- Nb3CrN3 [Immm]: DFT (LDA) total spin moment 0.00 μB/formula unit
- SnCuV$_{2}$ [Imm2, orthorhombic]: DFT-r2SCAN total spin moment 0.09 μB/formula unit
- Ca$_{4}$Ga$_{4}$Al$_{2}$O$_{14}$ [C2, monoclinic]: DFT-HSE06 total spin moment 0.00 μB/formula unit
- Mn$_{2}$CaSb$_{2}$ [I4$_{1}$md, tetragonal]: DFT-r2SCAN total spin moment 0.00 μB/formula unit
- Cu$_{4}$NiRh$_{2}$ [I4/mmm, tetragonal]: DFT-HSE06 (remark: doubtful: the cell isn't fully relaxed; another spin order may be lower) total spin moment 2.11 μB/formula unit
- TlAuUSe3 [Cmcm]: r²SCAN+rVV10 total spin moment 2.00 μB/formula unit
- ZrMoSe4 [C2/m]: DFT-HSE06 (remark: another spin order may be lower) total spin moment 2.01 μB/formula unit
- Co6PtNi [Pmm2]: SCAN (remark: another spin order may be lower) total spin moment 11.97 μB/formula unit
- Bi$_{2}$Al$_{10}$Mn$_{7}$ [P4/nmm, tetragonal]: DFT-r2SCAN (remark: the magnetic order is undecided) total spin moment 0.00 μB/formula unit
- CrCo5 [Cmmm]: DFT-r2SCAN (remark: another spin order may be lower) total spin moment 10.66 μB/formula unit
- AgIn2Sm [P4/mmm]: DFT-r2SCAN (remark: 4f moments left out) total spin moment 0.00 μB/formula unit
- CdRh$_{3}$ThS$_{2}$ [R$\bar{3}$m, rhombohedral]: DFT-PBE total spin moment 0.00 μB/formula unit
- NbTiMgTlNaTe$_{5}$ [Pm, monoclinic]: DFT-r2SCAN (remark: the magnetic order is undecided) total spin moment 1.10 μB/formula unit
- ZnCdGe$_{2}$P$_{4}$ [I$\bar{4}$, tetragonal]: DFT-HSE06 total spin moment 0.00 μB/formula unit
- In3PdPt2U3 [P-6]: DFT-HSE06 (remark: another spin order may be lower) total spin moment 7.24 μB/formula unit
- Mn$_{2}$Ta [P6$_{3}$/mmc, hexagonal]: SCAN (remark: in its own antiferromagnetic order) total spin moment 0.00 μB/formula unit